Sr2ZrTaO6 in Fm-3m by PBEsol => calculated band-gap energy 0.00 eV
C18H26 in P-1 by HSE06 => calculated band-gap energy 3.75 eV
perovskite NdCuO3 in Pnma by HSE06 (remark: 4f levels left out) => calculated band-gap energy 1.97 eV
Zn3WO6 in C2 by r2SCAN => calculated band-gap energy 1.36 eV
La2RhIrAs2O2 in P-4m2 by HSE06 => calculated band-gap energy 0.00 eV
SrInUBr6 in P-31c by r2SCAN+U => calculated band-gap energy 2.36 eV
RbKTiCl6 in I-4 by HSE06 => calculated band-gap energy 3.57 eV
PbHg3S4 in I-42m by r2SCAN0 => calculated band-gap energy 2.35 eV
CaYAuSe3 in P2_1/m by r2SCAN => calculated band-gap energy 0.00 eV
NASICON-type RbTi2(PO4)3 by HSE06+D3 => calculated band-gap energy 4.60 eV
YHf2F11 in Ibam by HSE06 => calculated band-gap energy 8.88 eV
Mg2CrO4 in C2/c by HSE06 => calculated band-gap energy 2.39 eV